Simulation summary

r²SCAN gives Ag₂RuCO₂F₆ [P-1, no. 2] a formation energy of -1.57 eV/atom.
r²SCAN predicts that NaLiMnSe₂ [P3m1, no. 156] has a formation energy of -1.23 eV/atom.
SevenNet-0 (machine-learned potential) predicts that Sc₃Ru₂Ir [P4/mmm, no. 123] has a formation energy of -0.77 eV/atom.
r²SCAN gives MgZn₂Se₃ [P6₃mc, no. 186] a formation energy of -1.04 eV/atom.